formula & theory & ideal work of separation [J/m²] & shortest nearest-neighbor distance across the interface [angstrom] & interfacial dipole energy [eV] \\
\hline
AcOBr (001) (P4/nmm)/Cu$_{2}$HgSiTe$_{4}$ (001) (I$\bar{4}$2m) stack & r2SCAN+rVV10 & 0.387 & 2.68 & -0.0416 \\